MgZn2Se3 (I-4m2) was studied in PET-OMat-S (machine-learned potential), where its conventional cell volume equals 296.5 Å³ and its number of atoms in the cell equals 12.
Within PET-MAD-S 1.6 (machine-learned potential), ScAuGe (P6_3mc, no. 186) is found to have a conventional cell volume of 112.0 Å³, a number of atoms in the cell of 6 and a volume per atom of 18.67 Å³.
Within DFT (PBE), Ba2EuNbO6 (Fm-3m, no. 225) is found to have a conventional cell volume of 634.0 Å³ and a number of atoms in the cell of 40.
Rb2Zn3(SeO3)4 (P2_1/c, no. 14) was studied in rev-vdW-DF2, where its conventional cell volume equals 1464 Å³ and its number of formula units Z equals 4.
Within PET-OMat-S+D3(BJ) (machine-learned potential), Hf2N2ClBr (Pmm2, no. 25) is found to have a conventional cell volume (6 atoms) of 120.1 Å³.
Within TM, La2LuSnN (P4/mmm, no. 123) (remark: doubtful: the cell isn't fully relaxed) is found to have a conventional cell volume (Z = 1) of 121.8 Å³.
ZrSn3Se8 (P2/m, no. 10) was studied in rev-vdW-DF2, where its conventional cell volume equals 314.9 Å³ and its number of formula units Z equals 1.
Within r²SCAN+rVV10, CsAgZrTe3 (Cmc2_1, no. 36) is found to have a conventional cell volume of 802.3 Å³ and a number of atoms in the cell of 24.
Within r²SCAN+rVV10, Li2UP2 (P-3m1, no. 164) is found to have a conventional cell volume of 94.70 Å³, a number of atoms in the cell of 5 and a volume per atom of 18.94 Å³.
Within DFT (PBEsol), Si5GeP8 (Pm, no. 6) is found to have a conventional cell volume (14 atoms) of 278.0 Å³ and a volume per atom of 19.86 Å³.
Within DFT (r2SCAN), ZrTiFe4 (F-43m) is found to have a conventional cell volume of 338.6 Å³ and a number of atoms in the cell of 24.
V6PdSb (Pm-3) was studied in DFT (PBEsol), where its conventional cell volume equals 112.0 Å³ and its number of formula units Z equals 1.
Within MACE-MPA-0 (machine-learned potential), MgMnN2 (I-42d) is found to have a conventional cell volume of 187.6 Å³, a number of formula units Z of 4 and a volume per atom of 11.73 Å³.
Cu3Si (Cmmm, no. 65) was studied in DFT (r2SCAN), where its conventional cell volume (8 atoms) equals 93.44 Å³.
Within SevenNet-0 (machine-learned potential), Ni4CuSe8 (F-43m) is found to have a conventional cell volume of 1017 Å³ and a number of formula units Z of 4.
NaCrO2(SO4) (C2/m, no. 12) was studied in r²SCAN+U, where its conventional cell volume equals 450.4 Å³ and its number of atoms in the cell equals 36.
Ag3SeBr (P2_1/m, no. 11) was studied in r²SCAN+rVV10, where its conventional cell volume (10 atoms) equals 216.4 Å³ and its volume per atom equals 21.64 Å³.
Within r²SCAN+rVV10, Pd5GaP (P4/mmm) is found to have a conventional cell volume (Z = 1) of 102.1 Å³.
Within DFT (r2SCAN), CaTh3O6 (R-3m) is found to have a conventional cell volume (hexagonal axes) of 1039 Å³, a number of formula units Z of 6 and a volume per atom of 17.31 Å³.
GaAlP2 (P3m1, no. 156) was studied in MS2, where its conventional cell volume (4 atoms) equals 81.06 Å³.
Within SevenNet-l3i5 (machine-learned potential), Pt2AgCu5 (Cmmm, no. 65) is found to have a conventional cell volume (Z = 2) of 218.7 Å³.
La31SnO32Se8S16 (Pmm2) was studied in DFT (r2SCAN), where its conventional cell volume equals 3603 Å³, its number of atoms in the cell equals 176 and its volume per atom equals 20.47 Å³.
Pt3SSe5 (P31m, no. 157) was studied in rev-vdW-DF2, where its conventional cell volume (Z = 1) equals 182.9 Å³.
BaCuIn (C2/m, no. 12) was studied in PET-OMat-S (machine-learned potential), where its conventional cell volume equals 351.2 Å³, its number of atoms in the cell equals 12 and its volume per atom equals 29.27 Å³.
Within DFT (r2SCAN), MgZr2Rh3 (P-3m1) is found to have a conventional cell volume (6 atoms) of 100.7 Å³ and a volume per atom of 16.79 Å³.
Within DFT (PBEsol), SrIn2P2 (P6_3/mmc, no. 194) is found to have a conventional cell volume (10 atoms) of 256.8 Å³.
Sr2HfIrO6 (C2/m, no. 12) was studied in DFT (r2SCAN), where its conventional cell volume equals 258.8 Å³ and its number of formula units Z equals 2.
Within DFT (PBE), InScO3 (R-3c, no. 167) is found to have a conventional cell volume (hexagonal axes, Z = 6) of 380.5 Å³.
AuS2I (C222_1, no. 20) was studied in HSE06+D3, where its conventional cell volume (16 atoms) equals 473.8 Å³.
Within r²SCAN+rVV10, CsVF6 (P6_3mc, no. 186) is found to have a conventional cell volume of 311.7 Å³, a number of formula units Z of 2 and a volume per atom of 19.48 Å³.
TiVCl6 (P-31m, no. 162) was studied in r²SCAN+U+rVV10, where its conventional cell volume (Z = 1) equals 192.9 Å³.
KIrS2 (P3m1, no. 156) was studied in PET-OMat-S (machine-learned potential), where its conventional cell volume equals 89.06 Å³ and its number of atoms in the cell equals 4.